DFT (PBEsol) gives RbCuTiP2 [No. 115] a unit-cell volume (Z = 1) of 122.5 Å³ and a volume per atom of 24.50 Å³. DFT (PBEsol) gives Pd3Cd3As2 [No. 6] a unit cell volume of 145.9 Å³ and a number of atoms in the cell of 8. DFT (PBE) gives MoNiSi [No. 216] a unit cell volume of 175.9 Å³ and a number of formula units Z of 4. DFT (PBEsol) gives Sr2Zn2In2GaPb3 [C2] a unit cell volume of 535.8 Å³ and a number of formula units Z of 2. PET-MAD-S 1.6 (machine-learned potential) predicts that Cu2ZnSnS4 [Aem2] has a volume of the unit cell of 643.0 Å³ and a number of formula units Z of 4. DFT (r2SCAN) gives Sr2TeH2 [I4/mmm] a cell volume of 227.0 Å³ and a number of atoms in the cell of 10. r²SCAN+rVV10 gives YBiTe3 [No. 160] a unit cell volume (hexagonal axes) of 517.6 Å³, a number of formula units Z of 3 and a volume per atom of 34.51 Å³. DFT (PBEsol) gives Na3AgBr4 [Pm-3m] a cell volume (8 atoms) of 198.5 Å³. DFT (PBEsol) predicts that PbZnS2 [No. 186] has a conventional cell volume of 204.3 Å³ and a number of formula units Z of 2. r²SCAN+rVV10 predicts that MgBe2F6 [No. 162] has a cell volume V of 75.42 Å³ and a number of formula units Z of 1. DFT (LDA) gives Ba3ZnP2Te [No. 123] a unit-cell volume of 235.7 Å³ and a number of atoms in the cell of 7. DFT (PBEsol) predicts that CaY2SnC [P4/mmm] has a unit cell volume (Z = 1) of 115.1 Å³ and a volume per atom of 23.02 Å³.